Simulation summary

MgRhSn (P4/nmm)
functional: r2SCAN
interband ε2 at 3 eV: 7.4
interband ε2 at 5 eV: 6.7